Simulation summary

- HgIn2Te4 in Ama2: PET-OMat-S (machine-learned potential) volume of the unit cell (Z = 4) 1053 Å³
- wurtzite BeO: HSEsol cell volume (4 atoms) 26.84 Å³
- C6H7FO3 in P1: r2SCAN+D3(BJ) unit cell volume 137.4 Å³, number of formula units Z 1, volume per atom 8.085 Å³
- WSSe in #187: GFN1-xTB (tight binding) conventional cell volume (Z = 2) 107.1 Å³, volume per atom 17.85 Å³
- tetragonal Sr2MgWO6: revPBE+SOC cell volume (20 atoms) 260.2 Å³, volume per atom 13.01 Å³
- YAgS2 in #10: PBEsol cell volume 178.4 Å³, number of atoms in the cell 8
- Sr2LaTaO6 in #25: PBEsol unit cell volume (Z = 1) 170.7 Å³
- NaOH in #198: r2SCAN unit-cell volume (12 atoms) 120.7 Å³
- SrCdSSe in #160: MACE-MPA-0 (machine-learned potential) cell volume (hexagonal axes, 12 atoms) 309.4 Å³
- PtAu7 in #225: r2SCAN unit cell volume 550.4 Å³, number of atoms in the cell 32
- PtZn2Cu in #65: MS2 conventional cell volume 105.6 Å³, number of formula units Z 2, volume per atom 13.20 Å³
- Li2HCl in #166: WC conventional cell volume (hexagonal axes) 155.7 Å³, number of formula units Z 3
- andalusite (Al2SiO5): r2SCAN unit cell volume 342.1 Å³, number of formula units Z 4
- Ga4Bi3Sb in #215: LDA unit cell volume (Z = 1) 238.3 Å³
- Mg2CeSi2 in #123: PBEsol volume of the conventional unit cell (Z = 1) 100.5 Å³
- MoO(OH) in #4: HSE06 volume of the conventional unit cell 141.1 Å³, number of formula units Z 4